At the hybrid DFT (HSE06) level, Mo2 Nb2 Rh1 Ta1 [I4mm, No. 107] shows a cell volume V of 390.9 Å³ and a number of atoms in the cell of 24. At the TM level, Os2 Se5 [C2/m, No. 12] shows a conventional cell volume of 317.5 Å³ and a number of atoms in the cell of 14. According to HSE06+D3, Bi2Se2Te [C2/m] has a unit cell volume of 309.6 Å³ and a number of formula units Z of 2. At the r2SCAN+SOC level, In2AlP2Sb [P3m1] shows a unit cell volume (Z = 1) of 160.7 Å³ and a volume per atom of 26.78 Å³. According to non-SCC DFTB (tight binding), moganite (SiO$_{2}$) has a unit-cell volume (36 atoms) of 451.7 Å³. According to DFT (r2SCAN), Mo1 Si4 Zr5 [P4/m, No. 83] has a volume of the unit cell of 179.1 Å³, a number of atoms in the cell of 10 and a volume per atom of 17.91 Å³. At the r2SCAN+rVV10 level, Bi1 Ga1 La4 O1 [Cmcm, No. 63] shows a conventional cell volume (28 atoms) of 806.7 Å³. According to r2SCAN+rVV10, La3AlSe6 [Cmc21] has a conventional cell volume (40 atoms) of 1167 Å³.